Simulation summary

With r2SCAN, we obtain for the (011) surface plane of VCr₂Ga (Ama2) (terminated by a half layer of Cr, with Cr₂Ga beneath and, on the other side, terminated by a half layer of Cr, with VCrGa beneath) an average surface energy of 1.98 J/m^2 and an average isotropic surface stress (positive = tensile) of 1.0 N/m. Calculations on the (101) surface plane of ZrVSi (P4/nmm) (Zr-terminated, with Zr beneath and, on the other side, V-terminated, with 2 Si beneath) with r2SCAN yield an average surface energy of 2.68 J/m^2 and an average isotropic surface stress (positive = tensile) of 1.0 N/m. With r2SCAN, we obtain for the (112̄0) surface plane of CaRh₃B₂ (P6/mmm) (CaRhB₂-terminated, with 2 Rh beneath and, on the other side, terminated by 2 Rh, with CaRhB₂ beneath) an average surface energy of 2.36 J/m^2 and an average isotropic surface stress (positive = tensile) of 0.1 N/m. Calculations on the (001) surface plane of TaNb₂Ir (P4₂/mmc) (Nb₂Ir-terminated, with Ta beneath and, on the other side, Ta-terminated, with Nb₂Ir beneath) with r2SCAN yield an average surface energy of 2.89 J/m^2 and an average isotropic surface stress (positive = tensile) of 3.6 N/m. Calculations on the (110) surface of L12 Fe3Al (Pm-3m) (ending in 2 Fe over FeAl and, on the other side, ending in FeAl over 2 Fe) with r2SCAN yield an average surface energy of 2.47 J/m^2 and an average isotropic surface stress (positive = tensile) of 1.4 N/m. Calculations on the (111) surface of ThAu2In (Fm-3m) (ending in In over Au and, on the other side, ending in Au over Th) with r2SCAN yield an average surface energy of 1.04 J/m^2 and an average isotropic surface stress (positive = tensile) of 1.8 N/m. Calculations on the (111) surface plane of Ba₂EuReO₆ (Fm3̄m) (Ba-terminated, with 3 O beneath and, on the other side, Eu-terminated, with Ba beneath) with r2SCAN yield an average surface energy of 1.03 J/m^2 and an average isotropic surface stress (positive = tensile) of 2.0 N/m. Calculations on the (101̄1) surface plane of Ru (P6₃/mmc) (Ru-terminated, with Ru and Ru beneath) with r2SCAN yield an average surface energy of 2.96 J/m^2 and an average isotropic surface stress (positive = tensile) of 3.0 N/m.